BaZn(SO4)2 (space group P-3)
functional: DFT-r2SCAN
volume: 13 Å³ per atom

NiAuCu2Sn8 (space group I4/mmm)
functional: DFT-PBEsol
volume: 22 Å³ per atom

CdHg3Te4 (space group Pmn21), -1.5% biaxial strain in the (001) plane
functional: PET-OMAD-S (machine-learned potential)
volume: 34 Å³ per atom

ordered PbS0.25Se0.5Te0.25 (space group P2/m), +1.6% (001) biaxial strain
functional: BEEF-vdW
volume: 32 Å³ per atom

Ce3S4 (space group I-43d)
functional: DFT-r2SCAN
volume: 23 Å³ per atom

Ti2TaAlC2 (space group P3m1)
functional: DFT-r2SCAN
volume: 13 Å³ per atom

zirconium ditelluride (space group R-3m), +1% (0001) biaxial strain
functional: r²SCAN+D3(BJ)
volume: 32 Å³ per atom

Lu3Y4Pd4 (space group I4/mmm)
functional: DFT-r2SCAN
volume: 24 Å³ per atom